Computed values

Crystal	Method	Remark	Result
glassy lanthanum zirconium aluminum hafnium oxide (Zr/(La+Zr+Al+Hf) = 0.29, Al/(La+Zr+Al+Hf) = 0.24, Hf/(La+Zr+Al+Hf) = 0.17)	r²SCAN+rVV10	a learned potential made the glass	specific heat capacity in the harmonic approximation at 100 K 0.163 J/g·K; specific heat capacity in the harmonic approximation at 150 K 0.245 J/g·K; specific heat capacity in the harmonic approximation at 200 K 0.308 J/g·K; specific heat capacity in the harmonic approximation at 250 K 0.356 J/g·K; specific heat capacity in the harmonic approximation at 300 K 0.390 J/g·K; specific heat capacity in the harmonic approximation at 400 K 0.434 J/g·K
amorphous Co86Nb14	r2SCAN meta-GGA	a learned potential made the glass; some cells are partly ordered	specific heat capacity in the harmonic approximation at 500 K 0.381 J/g·K; specific heat capacity in the harmonic approximation at 600 K 0.384 J/g·K